{"compound": "ScW2Mo8", "space_group": "C2/m, monoclinic", "method": "r2SCAN", "interband ε2 (3 eV)": 23, "interband ε2 (5 eV)": 18}
{"compound": "BaRh", "space_group": "R-3m, rhombohedral", "method": "r2SCAN+rVV10", "interband ε2 (3 eV)": 12, "interband ε2 (5 eV)": 3.9}
{"compound": "LaAgAuSi2", "space_group": "I-4m2, tetragonal", "method": "r2SCAN", "interband ε2 (0.5 eV)": 5.3, "interband ε2 (0.75 eV)": 26, "interband ε2 (1 eV)": 34, "interband ε2 (1.25 eV)": 22, "interband ε2 (1.5 eV)": 16, "interband ε2 (2 eV)": 16}
{"compound": "TiMnP", "space_group": "P-62m, hexagonal", "method": "r2SCAN", "interband ε2 (0.5 eV)": 61, "interband ε2 (0.75 eV)": 47, "interband ε2 (1 eV)": 37, "interband ε2 (1.25 eV)": 31, "interband ε2 (1.5 eV)": 27, "interband ε2 (2 eV)": 23}
{"compound": "LuCu6O8I", "space_group": "Fm-3m", "method": "r2SCAN", "interband ε2 (0.5 eV)": 11, "interband ε2 (0.75 eV)": 5.4, "interband ε2 (1 eV)": 8.9, "interband ε2 (1.25 eV)": 5.2, "interband ε2 (1.5 eV)": 6.4, "interband ε2 (2 eV)": 6.9}
{"compound": "TiW5", "space_group": "Cmmm, orthorhombic", "method": "r2SCAN", "interband ε2 (3 eV)": 20, "interband ε2 (5 eV)": 21}
{"compound": "UFe3B2", "space_group": "P6/mmm", "method": "r2SCAN", "interband ε2 (0.5 eV)": 56, "interband ε2 (0.75 eV)": 40, "interband ε2 (1 eV)": 36, "interband ε2 (1.25 eV)": 32, "interband ε2 (1.5 eV)": 33, "interband ε2 (2 eV)": 26}
{"compound": "ZrNbCu2Sn4", "space_group": "P4mm, tetragonal", "method": "r2SCAN", "interband ε2 (3 eV)": 19, "interband ε2 (5 eV)": 12}